Simulation summary

HSE06 + SOC run on MgTe/Hg0.4375Mg0.5625Te on CdTe(110) finished: conduction-band offset (Hg0.4375Mg0.5625Te minus MgTe) = -1.055 eV, valence-band offset (MgTe minus Hg0.4375Mg0.5625Te) = -0.543 eV, calculated band gap E_g of MgTe = 2.891 eV, calculated band gap E_g of Hg0.4375Mg0.5625Te = 1.293 eV
HSE06 + SOC run on ZnSTe (Te fraction 0.9375)–InPSb (Sb fraction 0.125) heterointerface, (110) orientation, at the in-plane lattice constant of CdS0.5625Se0.4375 (remark: this method failed a lab check: barrier for electrons) finished: conduction-band offset (InP0.875Sb0.125 minus ZnS0.0625Te0.9375) = -1.140 eV